First-principles data

| compound | space group | method | result |
|---|---|---|---|
| Zn2Ga3Al4 | C2/m | DFT-r2SCAN | mean Bader charge (Zn) -0.21 e; mean Bader charge (Ga) -0.53 e; mean Bader charge (Al) 0.50 e |
| GeTaSe₄ | C2/m | r²SCAN+rVV10 | mean Bader charge (Ge) 0.91 e; mean Bader charge (Ta) 1.89 e; mean Bader charge (Se) -0.70 e |
| Ba2PdUS5 | Cmc21 | r²SCAN+rVV10 | mean Bader charge (Ba) 1.47 e; mean Bader charge (Pd) 0.19 e; mean Bader charge (U) 2.10 e; mean Bader charge (S) -1.05 e |
| In₂Sn | C2/m | DFT-r2SCAN | mean Bader charge (In) 0.09 e; mean Bader charge (Sn) -0.17 e |
| Sr₂HfO₄ | I4₁/acd | DFT-r2SCAN | mean Bader charge (Sr) 1.59 e; mean Bader charge (Hf) 2.66 e; mean Bader charge (O) -1.46 e |
| YMgGa | P6₃/mmc | DFT-r2SCAN | mean Bader charge (Y) 1.39 e; mean Bader charge (Mg) 1.29 e; mean Bader charge (Ga) -2.67 e |
| Ti₃Nb₂Ga₂ | R3̄m | DFT-r2SCAN | mean Bader charge (Ti) 1.04 e; mean Bader charge (Nb) -0.27 e; mean Bader charge (Ga) -1.29 e |
| CeFeSi₂ | P1̄ | DFT-r2SCAN | mean Bader charge (Ce) 1.43 e; mean Bader charge (Fe) -0.45 e; mean Bader charge (Si) -0.49 e |
| In₅P₃S₃ | Pmm2 | r²SCAN+rVV10 | mean Bader charge (In) 1.11 e; mean Bader charge (P) -0.96 e; mean Bader charge (S) -0.89 e |
| RbLi₂TlBr₆ | R3 | r²SCAN+rVV10 | mean Bader charge (Rb) 0.85 e; mean Bader charge (Li) 0.91 e; mean Bader charge (Tl) 1.16 e; mean Bader charge (Br) -0.64 e |
| ScHfZnAl | F-43m | DFT-r2SCAN | mean Bader charge (Sc) 1.37 e; mean Bader charge (Hf) 0.75 e; mean Bader charge (Zn) -0.98 e; mean Bader charge (Al) -1.13 e |
| SrZn₂(AsO₄)₂ | P2₁/c | DFT-r2SCAN | mean Bader charge (Sr) 1.72 e; mean Bader charge (Zn) 1.37 e; mean Bader charge (As) 2.83 e; mean Bader charge (O) -1.27 e |
| Ca₃Mg₇Ag₂ | R3̄m | DFT-r2SCAN | mean Bader charge (Ca) 1.29 e; mean Bader charge (Mg) 0.34 e; mean Bader charge (Ag) -3.14 e |
| BaNi2Si2 | Cmcm | DFT-r2SCAN | mean Bader charge (Ba) 1.28 e; mean Bader charge (Ni) -0.60 e; mean Bader charge (Si) -0.04 e |
| Ba₂Mg₄Zn₃Al | P4̄m2 | DFT-r2SCAN | mean Bader charge (Ba) 1.16 e; mean Bader charge (Mg) 1.21 e; mean Bader charge (Zn) -1.83 e; mean Bader charge (Al) -1.68 e |
| Cu₂O | I4₁/amd | DFT-r2SCAN | mean Bader charge (Cu) 0.57 e; mean Bader charge (O) -1.15 e |
| C₉H₁₆O₄ | P1̄ | r²SCAN+rVV10 | mean Bader charge (C) 0.30 e; mean Bader charge (H) 0.14 e; mean Bader charge (O) -1.25 e |
| Mg₃Pd₂Zn₄ | C2/m | DFT-r2SCAN | mean Bader charge (Mg) 1.55 e; mean Bader charge (Pd) -1.51 e; mean Bader charge (Zn) -0.40 e |
| Cs₂NbSBr₅ | I4mm | r²SCAN+rVV10 | mean Bader charge (Cs) 0.85 e; mean Bader charge (Nb) 2.10 e; mean Bader charge (S) -0.74 e; mean Bader charge (Br) -0.61 e |
| Zr₄AlSi | I422 | DFT-r2SCAN | mean Bader charge (Zr) 0.76 e; mean Bader charge (Al) -0.87 e; mean Bader charge (Si) -2.18 e |
| Ca₃Zn₄Ga₄ | Immm | DFT-r2SCAN | mean Bader charge (Ca) 1.39 e; mean Bader charge (Zn) -0.34 e; mean Bader charge (Ga) -0.70 e |
| AgHgCl | Pmn2₁ | r²SCAN+rVV10 | mean Bader charge (Ag) 0.47 e; mean Bader charge (Hg) 0.12 e; mean Bader charge (Cl) -0.59 e |
| RbTlSe | P3m1 | r²SCAN+rVV10 | mean Bader charge (Rb) 0.76 e; mean Bader charge (Tl) 0.28 e; mean Bader charge (Se) -1.04 e |
| NbMoS₃ | P2₁/m | DFT-r2SCAN | mean Bader charge (Nb) 1.49 e; mean Bader charge (Mo) 1.24 e; mean Bader charge (S) -0.91 e |
| BaPdPtSn2 | P4/nmm | DFT-r2SCAN | mean Bader charge (Ba) 1.30 e; mean Bader charge (Pd) -0.72 e; mean Bader charge (Pt) -1.35 e; mean Bader charge (Sn) 0.39 e |
| La₄CuN | Pmmn | DFT-r2SCAN | mean Bader charge (La) 0.87 e; mean Bader charge (Cu) -1.70 e; mean Bader charge (N) -1.79 e |
| PrZnSbO | P4/nmm | DFT-r2SCAN | mean Bader charge (Pr) 2.07 e; mean Bader charge (Zn) 0.36 e; mean Bader charge (Sb) -1.02 e; mean Bader charge (O) -1.41 e |
| Pd₅Au₂Bi | I4/mmm | DFT-r2SCAN | mean Bader charge (Pd) -0.09 e; mean Bader charge (Au) -0.12 e; mean Bader charge (Bi) 0.70 e |
| C₂₄H₂₀O₄PRe | I4̄ | r²SCAN+rVV10 | mean Bader charge (Re) 2.90 e; mean Bader charge (H) 0.08 e; mean Bader charge (C) -0.15 e; mean Bader charge (P) 2.81 e; mean Bader charge (O) -0.96 e |
| Fe₂CoSi | P4mm | DFT-r2SCAN | mean Bader charge (Fe) 0.06 e; mean Bader charge (Co) -0.35 e; mean Bader charge (Si) 0.24 e |
| Tl2SrPuS4 | P2/m | r²SCAN+rVV10 | mean Bader charge (Tl) 0.60 e; mean Bader charge (Sr) 1.51 e; mean Bader charge (Pu) 1.94 e; mean Bader charge (S) -1.17 e |
| RbKVSe₂S | C2/m | r²SCAN+rVV10 | mean Bader charge (Rb) 0.82 e; mean Bader charge (K) 0.82 e; mean Bader charge (V) 1.42 e; mean Bader charge (Se) -1.02 e; mean Bader charge (S) -1.03 e |